DFT results

Crystal & Space group & Method & Result \\
\hline
GaNaAs & C2/m & B3LYP & conventional cell volume 292.8 Å³; number of formula units Z 4; volume per atom 24.40 Å³ \\
cubic BaPbO3 & Pm-3m & LDA & unit cell volume (Z = 1) 76.91 Å³ \\